Simulation summary

- Ag2AlGeS4 (No. 82): r2SCAN shifted to the HSE06 gap theoretical blueshift of the absorption onset from the bandgap 0.24 eV, E_onset (direct absorption, α = 10/μm) 0.85 eV, absorption coefficient at 589 nm from direct transitions 3.9 per μm, ideal solar cell efficiency for a 0.5 μm thick absorber with direct absorption only 6.9 %
- ordered Mg0.5Zn0.5Te (No. 31): r2SCAN+rVV10 shifted to the HSE06 gap theoretical blueshift of the absorption onset from the bandgap 0.05 eV, E_onset (direct absorption, α = 10/μm) 3.43 eV, absorption coefficient at 589 nm from direct transitions 0.00 per μm, ideal solar cell efficiency for a 0.5 μm thick absorber with direct absorption only 7.6 %
- Sr3Th2NpN6 (No. 12): r2SCAN shifted to the HSE06 gap theoretical blueshift of the absorption onset from the bandgap 0.01 eV, E_onset (direct absorption, α = 10/μm) 2.70 eV, absorption coefficient at 589 nm from direct transitions 7.4 per μm, ideal solar cell efficiency for a 0.5 μm thick absorber with direct absorption only 32.5 %
- Mg3BiSb (No. 156): r2SCAN+rVV10 shifted to the HSE06 gap theoretical blueshift of the absorption onset from the bandgap 0.95 eV, E_onset (direct absorption, α = 10/μm) 1.73 eV, absorption coefficient at 589 nm from direct transitions 18 per μm, ideal solar cell efficiency for a 0.5 μm thick absorber with direct absorption only 5.4 %
- Rb3BAsP (Cc): r2SCAN+rVV10 shifted to the HSE06 gap theoretical blueshift of the absorption onset from the bandgap 0.38 eV, E_onset (direct absorption, α = 10/μm) 2.80 eV, absorption coefficient at 589 nm from direct transitions 0.00 per μm, ideal solar cell efficiency for a 0.5 μm thick absorber with direct absorption only 8.2 %
- C10H12FeN6O2PdS4 (No. 2): r2SCAN+rVV10 shifted to the HSE06 gap theoretical blueshift of the absorption onset from the bandgap 0.00 eV, E_onset (direct absorption, α = 10/μm) 1.46 eV, ideal solar cell efficiency for a 0.5 μm thick absorber with direct absorption only 25.1 %
- C8H20I4N2Pb (No. 14): r2SCAN+rVV10 shifted to the HSE06 gap theoretical blueshift of the absorption onset from the bandgap 0.00 eV, E_onset (direct absorption, α = 10/μm) 3.33 eV, absorption coefficient at 589 nm from direct transitions 0.00 per μm, ideal solar cell efficiency for a 0.5 μm thick absorber with direct absorption only 8.5 %
- ordered Rb0.5K0.5PbCl3 (No. 38): r2SCAN shifted to the HSE06 gap + SOC theoretical blueshift of the absorption onset from the bandgap 0.09 eV, E_onset (direct absorption, α = 10/μm) 3.45 eV, absorption coefficient at 589 nm from direct transitions 0.00 per μm, ideal solar cell efficiency for a 0.5 μm thick absorber with direct absorption only 15.1 %
- NaCuCdSe2 (P2/c): r2SCAN shifted to the HSE06 gap theoretical blueshift of the absorption onset from the bandgap 0.69 eV, E_onset (direct absorption, α = 10/μm) 3.39 eV, absorption coefficient at 589 nm from direct transitions 0.00 per μm, ideal solar cell efficiency for a 0.5 μm thick absorber with direct absorption only 2.9 %
- ZnTiSn(PO4)3 (No. 161): r2SCAN+U shifted to the HSE06 gap theoretical blueshift of the absorption onset from the bandgap 0.77 eV, E_onset (direct absorption, α = 10/μm) 5.97 eV, absorption coefficient at 589 nm from direct transitions 0.00 per μm, ideal solar cell efficiency for a 0.5 μm thick absorber with direct absorption only 2.4 %
- Ba2PH (No. 14): r2SCAN+rVV10 shifted to the HSE06 gap theoretical blueshift of the absorption onset from the bandgap 0.10 eV, E_onset (direct absorption, α = 10/μm) 2.31 eV, absorption coefficient at 589 nm from direct transitions 2.2 per μm, ideal solar cell efficiency for a 0.5 μm thick absorber with direct absorption only 23.7 %
- Rb2NbSBr5 (No. 107): r2SCAN+rVV10 shifted to the HSE06 gap theoretical blueshift of the absorption onset from the bandgap 0.50 eV, E_onset (direct absorption, α = 10/μm) 3.14 eV, absorption coefficient at 589 nm from direct transitions 0.00 per μm, ideal solar cell efficiency for a 0.5 μm thick absorber with direct absorption only 8.6 %